ZnInCl₃ [Cc, no. 9]
functional: r²SCAN+rVV10
conduction-band density-of-states effective mass: 4.7 m_e
N_C (300 K): 2.6e+20 cm^-3
energy distance from the lowest conduction band to the next: 0.06 eV
hole effective mass m_p*: 2.3 m_e
m_dh*: 4.7 m_e
300 K effective density of valence-band states N_V: 2.6e+20 cm^-3

SnTe₂S₆ [C2/m, no. 12]
functional: r²SCAN + spin-orbit coupling
remark: The undoped crystal's own electrons and holes change the coefficient by 10 μV/K or more up to 10¹⁸ per cm³ at 600 K and up to 10¹⁹ at 900 K, and the second set's often at heavier doping and lower temperature too. Those values hang on the gap, and on giving electrons and holes the same relaxation time. r2SCAN usually makes a gap too narrow. HSE06 gives these bands a gap of 1.13 eV
thermopower S (undoped, best-conducting direction, 600 K): -452 μV/K
thermopower S (undoped, best-conducting direction, 900 K): -279 μV/K
S (undoped, second-best conducting axis, 600 K): -233 μV/K
S (undoped, second-best conducting axis, 900 K): -96 μV/K
600 K undoped thermopower along the axis of third-highest σ: -42 μV/K
900 K undoped thermopower along the axis of third-highest σ: 54 μV/K

GaAs₀.₅₆₂₅Sb₀.₄₃₇₅/GaAs₀.₇₅P₀.₂₅ heterojunction, pseudomorphic on GaAs(001)
functional: HSE06 + spin-orbit coupling
conduction band discontinuity ΔE_c (positive if higher in GaAs₀.₇₅P₀.₂₅): -0.014 eV
valence band discontinuity ΔE_v (positive if higher in GaAs₀.₅₆₂₅Sb₀.₄₃₇₅): 0.654 eV
calculated band gap E_g of GaAs₀.₅₆₂₅Sb₀.₄₃₇₅: 0.866 eV
calculated band gap E_g of GaAs₀.₇₅P₀.₂₅: 1.506 eV

baddeleyite (zirconium oxide), Hf–C complex (Hf_Zr–C_O)
functional: HSE06
remark: the host may rearrange around C_O(+4)
binding energy of the complex (C_O⁴⁺ + Hf_Zr⁰ -> (C_O–Hf_Zr)⁴⁺, positive if bound): -0.02 eV

LiNbO₂ (0001) covered by ZnSiN₂ (120)
functional: r²SCAN+rVV10
interfacial work of separation: 1.41 J/m2
shortest nearest-neighbor distance across the interface: 2.05 angstrom
interface dipole: 2.03 eV

CaAl₂SiN₄ [Pmn2₁, no. 31], evaluated at temperature T = 300 K
functional: r2SCAN
intragrain lattice thermal conductivity along a for a grain size of 100 nm: 15 W/mK
lattice thermal conductivity κ_L of an individual 100 nm crystallite along the b axis: 10 W/mK
lattice thermal conductivity κ_L of an individual 100 nm crystallite along the c axis: 16 W/mK

CaLaAgTe₃ [P2₁/m, no. 11]
functional: r²SCAN+rVV10
electron m* at 3° relative to the a axis: 0.28 m_e
effective mass of electrons along the crystallographic b axis: 0.37 m_e
electron effective mass m_e* at 3° from the (001) normal: 1.3 m_e

Bi₃AuS₅ [C2/m, no. 12]
functional: r²SCAN+rVV10
B_0: 48 GPa